Crystal, Symmetry, Theory, Result
tetragonal La₂Au₄Ge₃Bi, P4̄m2, r2SCAN meta-GGA, electron occupation of the 4s subshell per germanium atom 1.6; barycentre of the filled part of the Ge 4s band referenced to the Fermi energy -8.63 eV; electron occupation of the 4p subshell per germanium atom 3.0; barycentre of the filled part of the Ge 4p band referenced to the Fermi energy -3.34 eV; electron occupation of the 6s subshell per bismuth atom 1.8; barycentre of the filled part of the Bi 6s band referenced to the Fermi energy -11.17 eV
cubic La₃CaSe₄, Pm3̄m, r2SCAN+rVV10, electron occupation of the 5d subshell per lanthanum atom 2.2; electron occupation of the 4f subshell per lanthanum atom 0.2; barycentre of the filled part of the La 4f band referenced to the Fermi energy -2.49 eV; electron occupation of the 4p subshell per selenium atom 4.6; barycentre of the filled part of the Se 4p band referenced to the Fermi energy -4.50 eV
Mg4Cu2Zn3, C2/m, r2SCAN meta-GGA, electron occupation of the 3d subshell per copper atom 9.8; barycentre of the filled part of the Cu 3d band referenced to the Fermi energy -3.49 eV; electron occupation of the 3d subshell per zinc atom 10; barycentre of the filled part of the Zn 3d band referenced to the Fermi energy -7.55 eV
LaNiGaN, P4/nmm, r2SCAN meta-GGA, electron occupation of the 5d subshell per lanthanum atom 1.6; barycentre of the filled part of the La 5d band referenced to the Fermi energy -2.96 eV; electron occupation of the 4f subshell per lanthanum atom 0.2; barycentre of the filled part of the La 4f band referenced to the Fermi energy -2.29 eV; electron occupation of the 3d subshell per nickel atom 8.9; barycentre of the filled part of the Ni 3d band referenced to the Fermi energy -1.81 eV